{"compound": "AgCd2GaS4(110) covered by palladium tetrafluoride (110)", "method": "r2SCAN+rVV10 with HSE06 band edges", "valence-band offset (film minus the substrate) [eV]": -0.82, "conduction-band offset (film minus the substrate) [eV]": -0.09}